Computed values

- cubic Cs2LaRuO6 (space group #225): SCAN conventional cell volume (Z = 4) 646.7 Å³
- tetragonal FeNi3 (space group #139): DFT (r2SCAN) conventional cell volume (Z = 2) 86.72 Å³
- CsIO3 (space group R3m): AM05 conventional cell volume (hexagonal axes) 316.2 Å³, number of formula units Z 3
- trigonal HfTiInN (space group #164): DFT (r2SCAN) conventional cell volume 124.6 Å³, number of formula units Z 2
- MoAl (space group Cmmm): DFT (PBEsol) conventional cell volume (4 atoms) 59.71 Å³
- monoclinic ordered Mg0.6Zn0.4O (space group #12): PBE+D4 conventional cell volume (20 atoms) 196.2 Å³
- cubic Au7Pb (space group #225): r2SCAN+rVV10 conventional cell volume (Z = 4) 591.9 Å³
- rhombohedral Nb7Co6 (space group #166): DFT (PBEsol) conventional cell volume (hexagonal axes, 39 atoms) 539.7 Å³
- triclinic C27H41NO8S (space group #1): r2SCAN+rVV10 conventional cell volume 668.5 Å³, number of formula units Z 1, volume per atom 8.570 Å³
- rhombohedral Ti5RuAlC3 (space group #160): MACE-MPA-0 (machine-learned potential) conventional cell volume (hexagonal axes) 380.5 Å³, number of formula units Z 3, volume per atom 12.68 Å³
- orthorhombic CaPbSn2Te4 (space group #74): MACE-MPA-0 (machine-learned potential) conventional cell volume (Z = 4) 1084 Å³
- monoclinic Cd3MgSn2O8 (space group #6): SevenNet-l3i5 (machine-learned potential) conventional cell volume 178.7 Å³, number of formula units Z 1
- wurtzite gallium(III) nitride: DFT (r2SCAN) conventional cell volume (4 atoms) 45.68 Å³
- monoclinic GeBr2Cl (space group #12): r2SCAN+D4 conventional cell volume (Z = 4) 544.0 Å³
- orthorhombic Y2ZnSi (space group #38): DFT (PBEsol) conventional cell volume (Z = 2) 177.2 Å³
- tetragonal ScNiC2 (space group #129): optB88-vdW conventional cell volume 82.48 Å³, number of formula units Z 2